Calculated properties

monoclinic LaWN3 (lanthanum tungsten nitride) (Pm); DFT-PBEsol; avg. NN distance at the La site (6 neighbors): 2.664 Å